Simulation summary

Crystal  Space group  System  Method  Remark  Result
InGaZnO4  P2/m  N on O's site next to Zn on Ga's site, an ordered alloy  DFT-HSE06  -  metastable (+/0) donor level above the valence band 1.83 eV; metastable (+/0) donor level below the conduction band 1.16 eV; metastable (0/-) acceptor level above the valence band 1.21 eV; metastable (0/-) acceptor level below the conduction band 1.77 eV
monoclinic ZrO2  P21/c  vacancy of O next to a vacancy of Zr  DFT-HSE06  -  metastable (-/2-) double acceptor level above the valence band 1.35 eV; metastable (-/2-) double acceptor level below the conduction band 3.86 eV
hexagonal La2O3  P-3m1  N on O's site next to Si on La's site  DFT-HSE06  -  metastable (0/-) acceptor level above the valence band 4.78 eV; metastable (0/-) acceptor level below the conduction band 0.53 eV; metastable (-/2-) double acceptor level above the valence band 4.70 eV; metastable (-/2-) double acceptor level below the conduction band 0.60 eV
cubic Y2O3  #206  O_{i}–Al_{Y} pair  DFT-r2SCAN  -  metastable (2+/+) double donor level above the valence band -0.04 eV; metastable (+/0) donor level above the valence band 0.39 eV; metastable (0/-) acceptor level above the valence band 2.13 eV; metastable (-/2-) double acceptor level above the valence band 1.05 eV
α-Al2O3  R-3c  F on O's site next to N on O's site  DFT-HSE06  -  metastable (-/2-) double acceptor level above the valence band 7.24 eV; metastable (-/2-) double acceptor level below the conduction band 0.87 eV
c-BN  -  C_{B}  DFT-HSE06  -  metastable (+/0) donor level above the valence band 5.28 eV; metastable (+/0) donor level below the conduction band 0.52 eV; metastable (0/-) acceptor level above the valence band 5.02 eV; metastable (0/-) acceptor level below the conduction band 0.77 eV
antiferrodistortive SrTiO3  -  Mg_{Ti}  DFT-HSE06  sensitive to the host's soft mode; the perfect host can distort, which the reference lacks  metastable (-/2-) double acceptor level above the valence band 0.34 eV; metastable (-/2-) double acceptor level below the conduction band 3.05 eV
β-Si3N4  P63/m  Al on Si's site next to O on N's site  DFT-r2SCAN  the host may rearrange around Al_Si–O_N(-2)  metastable (-/2-) double acceptor level above the valence band 3.61 eV
zircon-type HfSiO4  -  V_{Hf}–F_{O} pair  DFT-r2SCAN  -  metastable (0/-) acceptor level above the valence band 0.57 eV; metastable (-/2-) double acceptor level above the valence band 0.94 eV; metastable (2-/3-) triple acceptor level above the valence band 1.06 eV
sinoite (Si2N2O)  -  H_{i}–O_{N} pair  DFT-HSE06  -  metastable (+/0) donor level above the valence band 0.47 eV; metastable (+/0) donor level below the conduction band 6.14 eV; metastable (0/-) acceptor level above the valence band 6.60 eV; metastable (0/-) acceptor level below the conduction band 0.00 eV
monoclinic HfO2  -  V_{Hf}  PBE0  v_Hf(-4) may not be converged  metastable (3-/4-) transition level above the valence band 2.28 eV
cubic In2O3  -  Zn_{In}–Mg_{In} pair  DFT-HSE06  -  metastable (0/-) acceptor level above the valence band 2.02 eV; metastable (0/-) acceptor level below the conduction band 0.58 eV; metastable (-/2-) double acceptor level above the valence band 1.43 eV; metastable (-/2-) double acceptor level below the conduction band 1.17 eV